{"compound": "MnV(PO4)2F2", "space_group": "P-1", "system": "at 600 K", "method": "r²SCAN+U", "frequency ω at which the normalized cumulative κ_L of 100 nm grains reaches 50% [cm⁻¹]": 93, "frequency ω at which the normalized cumulative κ_L of 100 nm grains reaches 90% [cm⁻¹]": 435}
{"compound": "rhombohedral ordered SrTe0.25S0.75", "space_group": "R-3m", "system": "T = 600 K", "method": "r²SCAN+rVV10", "frequency ω at which the normalized cumulative κ_L of 100 nm grains reaches 50% [cm⁻¹]": 68, "frequency ω at which the normalized cumulative κ_L of 100 nm grains reaches 90% [cm⁻¹]": 126}